## antiperovskite Sr3GeO [Pnma, #62]
r2SCAN+rVV10 results
modulus of rigidity: 37 GPa
Young's modulus: 89 GPa

## Zr4NiC3 [P6_3/mmc, #194]
r2SCAN meta-GGA results
average QTAIM atomic volume of Zr: 12.4 Å^3
average QTAIM atomic volume of Ni: 20.2 Å^3
average QTAIM atomic volume of C: 14.6 Å^3

## TiCu2Pt2 [I4/mmm, #139]
r2SCAN meta-GGA results
V/N: 14 A^3/atom

## Hf2NiAsP [P63/mmc]
r2SCAN meta-GGA results
modulus of rigidity: 80.8 GPa
Young's modulus: 208 GPa
Poisson's coefficient ν: 0.29
mass per unit volume: 10.6 g/cm3
B: 160 GPa
universal anisotropy index A^U: 0.26

## trirutile-type MgTa2O6, valence-band holes
r2SCAN + SOC results
maximum S²σ/τ at room temperature: 5.9 ×10¹⁰ W/(m K² s)
maximum S²σ/τ at 600 K: 15 ×10¹⁰ W/(m K² s)
maximum S²σ/τ at 900 K: 26 ×10¹⁰ W/(m K² s)

## La5B2N6 [C2/m]
r2SCAN meta-GGA results
mass per unit volume: 6.57 g/cm3
E_compound − E_competing phases: -7 meV atom⁻¹
cohesive energy: 6.21 eV atom⁻¹
N(E_F): 0.09 per eV per atom
experimental value: La5B2N6 (monoclinic): density 6.55 g/cm³ (X-ray density)

## Y2Mn2O7 [Fd-3m, #227]
r2SCAN+U results
slope of ω(P) for the highest-energy phonon: 6.0 cm-1/GPa
mode Grüneisen parameter of the highest-frequency phonon: 1.77
minimum Grüneisen coefficient of vibrational modes with wavenumbers of at least 50 cm-1: 0.41
modulus of volume elasticity: 205 GPa

## Nb2NiPd [P4/mmm, #123]
r2SCAN meta-GGA results
CIE 1976 lightness: 82
CIELAB a* (+ red, − green): 4
b* value: 5
CIELAB chroma C*: 6